Calculated properties

Within r2SCAN+U, rhombohedral Bi2MnPdO6 (R3) is found to have an electron density of states mass of 2.4 m_e, an effective density of conduction states at 300 K of 9.2e+19 per cm³, a distance to the next conduction band of its spin of 0.37 eV, a hole mass of 2.9 m_e, a hole density of states mass of 4.8 m_e and an effective density of valence states at 300 K of 2.7e+20 per cm³.

Within r2SCAN+rVV10, RbK2VSe4 (I-42m) is found to have an electron density of states mass of 1.5 m_e, an effective density of conduction states at 300 K of 4.6e+19 per cm³, a distance to the next conduction band of 0.00 eV, a hole mass of 1.2 m_e, a hole density of states mass of 1.2 m_e and an effective density of valence states at 300 K of 3.4e+19 per cm³.